First-principles data

| Compound | Space group | Method | Unscreened plasma energy of the conduction electrons [eV] | Smallest principal Drude plasma energy ħω_p [eV] | Position of the lowest plasmon resonance [eV] | Solar absorptance at zero transmittance [%] | Visible transmittance T_vis at a film thickness of 10 nm [%] | Width of the photon-energy range with hyperbolic dispersion [eV] |
|---|---|---|---|---|---|---|---|---|
| RhIr2Ga4 intermetallic | I4/mmm | DFT (r2SCAN) | 4.87 | 4.19 | 19.94 | 39 | 24 | 0.00 |
| ThCr2Si2-type SrRh2As2 | - | DFT (r2SCAN) | 4.10 | 4.02 | 15.64 | 49 | 34 | 0.00 |